Simulation summary

compound  symmetry  method  real dielectric function ε1(633 nm)  imaginary part of the relative permittivity at 633 nm
Pt2ScZn  I4/mmm, no. 139  r²SCAN  -2.2  21
Ni3PdZr4  Pmm2, no. 25  r²SCAN  0.52  20
FGa2La6N  Fm-3m, no. 225  r2SCAN+rVV10  -10  22
Au3Cu4Zn  Immm, no. 71  r²SCAN  -13  7.2
PtSi  P63/mmc, no. 194  r²SCAN  -4.5  15
CMgSc2Zr  P4/mmm, no. 123  r²SCAN  7.8  16
YZn11Al  C2/m  r²SCAN  -3.5  46
Mg8Au3Sn2  Cmmm  r²SCAN  -4.1  16
Ca2IrPd3As4  P-4m2  r²SCAN  -7.5  12
Ge2PdSn3Y3  P-62m, no. 189  r²SCAN  -2.7  24
CuFr2O2  I4/mmm, no. 139  r2SCAN+rVV10  -0.45  1.6
LaYNi2B2N2  P4mm  r²SCAN  2.4  6.9